Simulation summary

r2SCAN meta-GGA gives GaFe<sub>8</sub>Ta<sub>3</sub> (space group P3m1) a μ<sub>0M</sub> of 1.16 T and a spin polarization P at the Fermi energy of 10 %.